Calculated properties

| Crystal | Symmetry | Theory | Result |
|---|---|---|---|
| orthorhombic Pt$_3$AgCu$_4$ | Pmm2, #25 | EAM (force field) | cell volume V (Z = 1) 105.9 Å³ |
| In2PO5 | P-1 | PBEsol | unit-cell volume (Z = 2) 200.7 Å³; volume per atom 12.54 Å³ |
| Ba2CaIr | Immm | r2SCAN+rVV10 | volume of the unit cell 337.7 Å³; number of atoms in the cell 8 |
| trigonal Pd$_9$Al$_2$Sn | P$\bar{3}$m1, #164 | r2SCAN | volume of the conventional unit cell (12 atoms) 180.4 Å³ |
| OsReO6 | Fm-3m | r2SCAN | volume of the unit cell 417.9 Å³; number of atoms in the cell 32; volume per atom 13.06 Å³ |
| tetragonal HgZnSeTe | P$\bar{4}$m2, #115 | PBEsol | cell volume 225.9 Å³; number of formula units Z 2 |
| V2TiMoS8 | Pmm2 | r2SCAN+D3(BJ) | volume of the conventional unit cell (Z = 1) 213.7 Å³; volume per atom 17.81 Å³ |
| tetragonal Cs$_4$Na$_4$Po$_3$Te | I4mm, #107 | PBEsol | cell volume 984.4 Å³; number of formula units Z 2 |
| monoclinic ZnSiO$_3$ | C2/m, #12 | rigid-ion Morse (force field) | unit cell volume (20 atoms) 191.8 Å³ |
| monoclinic SnSbAs$_2$ | Cm, #8 | r2SCAN+rVV10 | unit cell volume 197.2 Å³; number of atoms in the cell 8; volume per atom 24.65 Å³ |
| orthorhombic Fe$_2$Zn | Cmcm, #63 | r2SCAN | volume of the conventional unit cell (12 atoms) 145.7 Å³; volume per atom 12.14 Å³ |
| monoclinic CsPdBr$_3$ | C2/c, #15 | r2SCAN | cell volume 707.2 Å³; number of formula units Z 4 |